Computed values

1. Sr3CuPtO6 [C2/c]: r2SCAN vibrational entropy (50 K) 18 J/(mol K), vibrational entropy (100 K) 68 J/(mol K), vibrational entropy (200 K) 172 J/(mol K), vibrational entropy (298 K) 255 J/(mol K), vibrational entropy (600 K) 427 J/(mol K), vibrational entropy (1000 K) 562 J/(mol K)
2. RhYTeO6 [P-31c, no. 163]: r2SCAN vibrational entropy (50 K) 8.1 J/(mol K), vibrational entropy (100 K) 34.2 J/(mol K), vibrational entropy (200 K) 97.2 J/(mol K), vibrational entropy (298 K) 155.7 J/(mol K), vibrational entropy (600 K) 287.1 J/(mol K), vibrational entropy (1000 K) 395.1 J/(mol K)
3. ordered CuIn0.75Al0.25Se2 [P1, no. 1]: r2SCAN vibrational entropy (50 K) 23.2 J/(mol K), vibrational entropy (100 K) 60.0 J/(mol K), vibrational entropy (200 K) 115.6 J/(mol K), vibrational entropy (298 K) 152.4 J/(mol K), vibrational entropy (600 K) 220.4 J/(mol K), vibrational entropy (1000 K) 270.8 J/(mol K)
4. CrVS3 [P21/m]: r2SCAN vibrational entropy (50 K) 5.5 J/(mol K), vibrational entropy (100 K) 26.5 J/(mol K), vibrational entropy (200 K) 77.5 J/(mol K), vibrational entropy (298 K) 118.5 J/(mol K), vibrational entropy (600 K) 199.5 J/(mol K), vibrational entropy (1000 K) 262.0 J/(mol K)
5. double perovskite RuTmBa2O6: r2SCAN vibrational entropy (50 K) 20 J/(mol K), vibrational entropy (100 K) 72 J/(mol K), vibrational entropy (200 K) 169 J/(mol K), vibrational entropy (298 K) 245 J/(mol K), vibrational entropy (600 K) 401 J/(mol K), vibrational entropy (1000 K) 524 J/(mol K)
6. Ag6AsF12 [R-3, no. 148]: r2SCAN vibrational entropy (50 K) 137 J/(mol K), vibrational entropy (100 K) 287 J/(mol K), vibrational entropy (200 K) 513 J/(mol K), vibrational entropy (298 K) 673 J/(mol K), vibrational entropy (600 K) 980 J/(mol K), vibrational entropy (1000 K) 1218 J/(mol K)
7. CaCsP3O9 [Pnma, no. 62]: r2SCAN vibrational entropy (50 K) 38 J/(mol K), vibrational entropy (100 K) 98 J/(mol K), vibrational entropy (200 K) 199 J/(mol K), vibrational entropy (298 K) 281 J/(mol K), vibrational entropy (600 K) 468 J/(mol K), vibrational entropy (1000 K) 629 J/(mol K)
8. PaBa2O4 [Pbam, no. 55]: r2SCAN vibrational entropy (50 K) 21.7 J/(mol K), vibrational entropy (100 K) 65.8 J/(mol K), vibrational entropy (200 K) 144.2 J/(mol K), vibrational entropy (298 K) 203.0 J/(mol K), vibrational entropy (600 K) 317.1 J/(mol K), vibrational entropy (1000 K) 404.6 J/(mol K)